DFT results

Within revPBE0, Hg₄MgZnSe₄Te₂ [C222] is found to have a Hg₂ZnSe₂Te–Hg₂MgSe₂Te mixing energy (I4̄m2 endmembers as reference) of -0.905 meV atom⁻¹.